Simulation summary

V2WFe (P4/mmm)
functional: r2SCAN
DOS at the Fermi level: 0.64 per eV per atom

La8S11 (Cmcm)
functional: r2SCAN+rVV10
DOS at the Fermi level: 0.14 per eV per atom

TaV2Sb (Ama2)
functional: r2SCAN
DOS at the Fermi level: 0.39 per eV per atom

Nb2Fe3Ge (P6_3/mmc)
functional: r2SCAN
DOS at the Fermi level: 0.81 per eV per atom